Computed values

At the r2SCAN+rVV10 level, orthorhombic Ba3AlBi3 (Cmce, #64) shows a pressure coefficient of the band gap dE_g/dP of -40.2 meV/GPa, a theoretical ∂E_g/∂(ln V) of 1.25 eV, a theoretical derivative of the smallest direct gap with respect to ln V of 1.25 eV and a K of 31.2 GPa.
According to r2SCAN+rVV10, rucklidgeite (PbBi2Te4) has an energy separation between the two highest valence bands of 0.48 eV.
At the r²SCAN level, monoclinic Sc2Ga3Si2 (C2/m, #12) shows an elastic stiffness C11 of 192 GPa, an elastic stiffness C12 of 50.7 GPa, an elastic stiffness C13 of 39.0 GPa, an elastic stiffness C22 of 178 GPa, an elastic stiffness C23 of 66.1 GPa and an elastic stiffness C33 of 160 GPa.
At the r2SCAN+rVV10 and r2SCAN level, 3R-WSe2 shows a wavenumber of the most intense infrared band of 248 1/cm, an integrated IR intensity (strongest peak) of 25.4 km/mol, an infrared intensity sum of 29.5 km/mol and a largest ω_LO among the polar modes of 309 1/cm.
According to HISS, CaF2 (Fm-3m) (+2% uniaxial strain along [110], other dimensions held) has a theoretical energy gap of 10.44 eV. In the lab, unstrained CaF2 (Fm-3m) shows a band gap of 12.0 eV (298 K).
According to HSE06, triclinic C10H13Cl2NO4 (P-1, #2) has a theoretical min. direct gap of 2.28 eV and a theoretical energy gap including spin-orbit interaction of 2.24 eV.
At the r2SCAN with HSE06 band edges level, a vacancy on the Y sublattice (V_Y) in orthorhombic BaYAuS3 (Cmcm, #63) (in the growth environment that most promotes this defect) (remark: further charges may be stable; By its imaginary polar vibration the perfect crystal would distort at 0 K, and these numbers are for the undistorted form) shows an energy of defect formation with the Fermi level at the gap centre of -1.14 eV.
At the r2SCAN+rVV10 level, the (100) facet of monoclinic C12H6Br2Cu2FeN8 (C2/c, #15) (terminated by Cu over C, from the bulk band edges) shows an E_vac − E_CBM of 3.90 eV.